Computed values

[r2SCAN+rVV10] potassium molybdenum sulfide KMo3S3 in P6_3/m: convex hull distance ΔE_hull = 0.0 meV/atom, cohesive energy of the solid = 4.96 eV/atom, DOS at EF = 0.007 per eV per atom, bare electronic specific heat coefficient γ = 0.112 mJ/(mol K²), crystal density = 4.85 g cm⁻³
[DFT (r2SCAN)] Ni5Rh4Ir in C2/m: convex hull distance ΔE_hull = 39 meV/atom, cohesive energy of the solid = 5.19 eV/atom, DOS at EF = 1.05 per eV per atom, bare electronic specific heat coefficient γ = 24.7 mJ/(mol K²), crystal density = 12 g cm⁻³, formation energy with SOC = 0.026 eV/atom
[DFT (r2SCAN)] plutonium osmium phosphide PuOs4P12 in Im-3: convex hull distance ΔE_hull = 0.0 meV/atom, cohesive energy of the solid = 5.16 eV/atom, DOS at EF = 0.15 per eV per atom, bare electronic specific heat coefficient γ = 6.1 mJ/(mol K²), crystal density = 8.66 g cm⁻³, formation energy with SOC = -0.658 eV/atom
[DFT (r2SCAN)] Pm2Ni3OsGe4 in P-4m2 (remark: 4f levels left out): convex hull distance ΔE_hull = 14 meV/atom, DOS at EF = 0.35 per eV per atom, bare electronic specific heat coefficient γ = 8.4 mJ/(mol K²), crystal density = 9.44 g cm⁻³, formation energy with SOC = -0.664 eV/atom
[DFT (r2SCAN)] U4Ni11Ga20 in C2/m: convex hull distance ΔE_hull = 2 meV/atom, cohesive energy of the solid = 4.14 eV/atom, DOS at EF = 0.46 per eV per atom, bare electronic specific heat coefficient γ = 38.5 mJ/(mol K²), crystal density = 9.37 g cm⁻³, formation energy with SOC = -0.428 eV/atom [expt.: density 9.26 g/cm³ (monoclinic, variant of Ho4Ga21Ni10 type, single crystal, X-ray density)]
[DFT (r2SCAN)] Mn-Au-Zn compound MnAuZn in I4mm: convex hull distance ΔE_hull = 35 meV/atom, cohesive energy of the solid = 2.94 eV/atom, DOS at EF = 0.21 per eV per atom, bare electronic specific heat coefficient γ = 1.53 mJ/(mol K²), crystal density = 11.18 g cm⁻³, formation energy with SOC = -0.250 eV/atom
[DFT (r2SCAN)] Zr3Hf3GeSb2 in P-62m: convex hull distance ΔE_hull = 0.0 meV/atom, cohesive energy of the solid = 5.76 eV/atom, DOS at EF = 0.27 per eV per atom, bare electronic specific heat coefficient γ = 5.67 mJ/(mol K²), crystal density = 9.71 g cm⁻³, formation energy with SOC = -0.750 eV/atom
[DFT (r2SCAN)] Nb-V-Fe compound Nb3V4Fe2 in P-1: convex hull distance ΔE_hull = 5 meV/atom, cohesive energy of the solid = 5.33 eV/atom, DOS at EF = 0.79 per eV per atom, bare electronic specific heat coefficient γ = 16.83 mJ/(mol K²), crystal density = 7.58 g cm⁻³
[DFT (r2SCAN)] Hf-Pd-Al compound Hf3PdAl3 in Cmcm: convex hull distance ΔE_hull = 84 meV/atom, cohesive energy of the solid = 5.38 eV/atom, DOS at EF = 0.49 per eV per atom, bare electronic specific heat coefficient γ = 8.05 mJ/(mol K²), crystal density = 9.41 g cm⁻³, formation energy with SOC = -0.526 eV/atom
[r2SCAN+rVV10] sodium uranium titanium telluride Na2UTi2Te6 in C2/m: convex hull distance ΔE_hull = 30 meV/atom, cohesive energy of the solid = 3.99 eV/atom, DOS at EF = 0.31 per eV per atom, bare electronic specific heat coefficient γ = 8.0 mJ/(mol K²), crystal density = 5.75 g cm⁻³, formation energy with SOC = -0.975 eV/atom
[DFT (r2SCAN)] Zr6AgAl in I4/mmm: convex hull distance ΔE_hull = 89 meV/atom, cohesive energy of the solid = 5.18 eV/atom, DOS at EF = 1.14 per eV per atom, bare electronic specific heat coefficient γ = 21.52 mJ/(mol K²), crystal density = 6.51 g cm⁻³
[DFT (r2SCAN)] silver gold silicide AgAu3Si in Amm2: convex hull distance ΔE_hull = 110 meV/atom, cohesive energy of the solid = 3.50 eV/atom, DOS at EF = 0.29 per eV per atom, bare electronic specific heat coefficient γ = 3.45 mJ/(mol K²), crystal density = 12.99 g cm⁻³, formation energy with SOC = 0.057 eV/atom
[DFT (r2SCAN)] dysprosium nickel indium germanide Dy4Ni2InGe4 in C2/m: convex hull distance ΔE_hull = 0.0 meV/atom, DOS at EF = 0.29 per eV per atom, bare electronic specific heat coefficient γ = 7.6 mJ/(mol K²), crystal density = 9.02 g cm⁻³
[r2SCAN+rVV10] Sr-Pt-Sn-Bi compound SrPt2SnBi in P2_1/m: convex hull distance ΔE_hull = 18 meV/atom, cohesive energy of the solid = 4.79 eV/atom, DOS at EF = 0.45 per eV per atom, bare electronic specific heat coefficient γ = 5.35 mJ/(mol K²), crystal density = 11.12 g cm⁻³, formation energy with SOC = -0.695 eV/atom
[DFT (r2SCAN)] Mg-Ag-Ga compound Mg5Ag5Ga2 in C2/m: convex hull distance ΔE_hull = 44 meV/atom, cohesive energy of the solid = 2.52 eV/atom, DOS at EF = 0.27 per eV per atom, bare electronic specific heat coefficient γ = 7.6 mJ/(mol K²), crystal density = 6.17 g cm⁻³
[DFT (r2SCAN)] Ti3Fe4Ge2Si2 in Immm: convex hull distance ΔE_hull = 67 meV/atom, cohesive energy of the solid = 4.98 eV/atom, DOS at EF = 0.35 per eV per atom, bare electronic specific heat coefficient γ = 9.0 mJ/(mol K²), crystal density = 6.24 g cm⁻³